When WNiIr (Imm2) is calculated with r2SCAN, the 400–700 nm absorption cross section per volume of a sphere in water in the small-particle limit is 8.7 μm²/μm³ and the 700–1350 nm absorption cross section per volume of a sphere in water in the small-particle limit is 3.3 μm²/μm³.